Calculated properties

Th3C2As (P63/mmc) was studied in r2SCAN meta-GGA, where its density equals 9.98 g/cc, its cohesive energy equals 6.77 eV per atom and its Fermi-level density of states equals 0.277 per eV per atom.

Within r2SCAN meta-GGA, CoSmO3 perovskite is found to have a density of 8.09 g/cc and a decomposition energy (negative if stable) of -37 meV per atom. In experiments on it, the density is 8.04 g/cm³ (perovskite, from unit-cell volume).

Ni4Co2GdSi4 (Amm2) was studied in r2SCAN meta-GGA, where its density equals 7.59 g/cc, its decomposition energy (negative if stable) equals 1 meV per atom, its cohesive energy equals 5.23 eV per atom and its Fermi-level density of states equals 0.48 per eV per atom.

Within r2SCAN meta-GGA, TiPtO4 (Imma) is found to have a density of 6.61 g/cc, a decomposition energy (negative if stable) of 188 meV per atom and a cohesive energy of 5.39 eV per atom.

Co4NdB (P6/mmm) was studied in r2SCAN meta-GGA, where its density equals 8.51 g/cc.

Rh3Nb2Li2 (I4/mmm) was studied in r2SCAN+rVV10, where its density equals 8.18 g/cc, its decomposition energy (negative if stable) equals 117 meV per atom, its cohesive energy equals 5.19 eV per atom and its Fermi-level density of states equals 0.85 per eV per atom.

Within r2SCAN meta-GGA, Ru5V2TiGe2 (I4/mmm) is found to have a density of 9.82 g/cc, a decomposition energy (negative if stable) of 0 meV per atom, a cohesive energy of 5.87 eV per atom and a Fermi-level density of states of 0.27 per eV per atom.

Within rev-vdW-DF2, AgCO3 (Pmn2_1) is found to have a density of 3.84 g/cc, a decomposition energy (negative if stable) of 66 meV per atom and a Fermi-level density of states of 0.42 per eV per atom.

Within r2SCAN meta-GGA, ZnPd2Sc (Fm-3m) is found to have a density of 8.52 g/cc, a cohesive energy of 4.22 eV per atom and a Fermi-level density of states of 0.56 per eV per atom.

NaH5TeO6 (P1) was studied in r2SCAN+rVV10, where its density equals 3.65 g/cc, its decomposition energy (negative if stable) equals 6 meV per atom and its cohesive energy equals 3.72 eV per atom.

Within DFT (PBE), Ga2IrY (Cmcm) is found to have a density of 9.38 g/cc, a decomposition energy (negative if stable) of 5 meV per atom, a cohesive energy of 4.95 eV per atom and a Fermi-level density of states of 0.67 per eV per atom.

elpasolite ScNaCs2Cl6 was studied in r2SCAN meta-GGA, where its density equals 3.13 g/cc and its cohesive energy equals 3.83 eV per atom.

orthorhombic SiS2 (Ibam) was studied in r2SCAN+rVV10, where its density equals 2.10 g/cc, its decomposition energy (negative if stable) equals 7 meV per atom and its cohesive energy equals 4.40 eV per atom. As measured, SiS2 (Ibam) has a density of 2 g/cm³ and a cohesive energy of 4.21 eV per atom (heats of formation).

Within r2SCAN meta-GGA, RhLi3B2C2 (R-3m) is found to have a density of 3.90 g/cc, a cohesive energy of 5.10 eV per atom and a Fermi-level density of states of 0.117 per eV per atom.

Within r2SCAN+rVV10, MnKP (P4/nmm) is found to have a density of 3.11 g/cc and a cohesive energy of 3.34 eV per atom.

Be2CoW2 (Immm) was studied in r2SCAN meta-GGA, where its density equals 13.36 g/cc, its decomposition energy (negative if stable) equals 71 meV per atom, its cohesive energy equals 5.77 eV per atom and its Fermi-level density of states equals 0.44 per eV per atom.

Within r2SCAN+U, Co3Sb2O6 (P-1) is found to have a density of 4.76 g/cc.

Within r2SCAN meta-GGA, Rh3H8 (I4/mmm) is found to have a density of 7.15 g/cc, a decomposition energy (negative if stable) of -31 meV per atom, a cohesive energy of 3.21 eV per atom and a Fermi-level density of states of 0.14 per eV per atom.

Within r2SCAN meta-GGA, LuTiO3 (P63/mmc) is found to have a density of 7.31 g/cc, a decomposition energy (negative if stable) of 62 meV per atom, a cohesive energy of 6.96 eV per atom and a Fermi-level density of states of 0.50 per eV per atom.

BaNi2Ga2 (Cmcm) was studied in r2SCAN meta-GGA, where its density equals 6.21 g/cc, its cohesive energy equals 3.77 eV per atom and its Fermi-level density of states equals 0.64 per eV per atom.

Within r2SCAN+rVV10, RbBr2F (P4/mmm) is found to have a density of 3.81 g/cc, a decomposition energy (negative if stable) of 5 meV per atom and a cohesive energy of 2.65 eV per atom.

Within r2SCAN meta-GGA, CuSrAsN (P4/nmm) is found to have a density of 5.84 g/cc, a decomposition energy (negative if stable) of 109 meV per atom, a cohesive energy of 3.94 eV per atom and a Fermi-level density of states of 0.20 per eV per atom.

Hg2MgTeO6 (R-3) was studied in r2SCAN meta-GGA, where its density equals 9.00 g/cc, its decomposition energy (negative if stable) equals 18 meV per atom and its cohesive energy equals 3.43 eV per atom.

Within r2SCAN+rVV10, SnBi4Te7 (P-3m1) is found to have a density of 7.42 g/cc, a decomposition energy (negative if stable) of 1 meV per atom and a cohesive energy of 2.87 eV per atom.

AuCuBa2O2 (R-3m) was studied in r2SCAN meta-GGA, where its density equals 6.03 g/cc, its decomposition energy (negative if stable) equals 152 meV per atom and its cohesive energy equals 4.55 eV per atom.

ThCuSi (P63/mmc) was studied in DFT (PBE), where its density equals 8.82 g/cc, its decomposition energy (negative if stable) equals -106 meV per atom, its cohesive energy equals 5.44 eV per atom and its Fermi-level density of states equals 1.20 per eV per atom.

Sn2LiNaCl6 (R3) was studied in r2SCAN meta-GGA, where its density equals 2.84 g/cc and its cohesive energy equals 3.20 eV per atom.

Within r2SCAN meta-GGA, LaPtGe (I41md) is found to have a density of 9.72 g/cc and a Fermi-level density of states of 0.56 per eV per atom.

Ga2MgGe2O8 (P2_1/c) was studied in r2SCAN meta-GGA, where its density equals 4.38 g/cc, its decomposition energy (negative if stable) equals 48 meV per atom and its cohesive energy equals 4.99 eV per atom.

Within r2SCAN meta-GGA, LiZnSb (F-43m) is found to have a density of 5.28 g/cc and a cohesive energy of 2.32 eV per atom. In the lab, LiZnSb (GaGeLi type, P63mc) shows a density of 5.222 g/cm³.

ordered Al0.5Ga0.5P (R3m) was studied in DFT (PBEsol), where its density equals 3.250 g/cc, its mean NN distance equals 2.360 Å, its length of lattice vector a equals 3.856 Å, its lattice parameter c equals 18.89 Å and its ⟨d⟩ from the Al site to its 4 NNs equals 2.361 Å.

NaAgZn2F6 (Fm-3m) was studied in r2SCAN meta-GGA, where its density equals 4.94 g/cc, its decomposition energy (negative if stable) equals 55 meV per atom and its cohesive energy equals 3.56 eV per atom.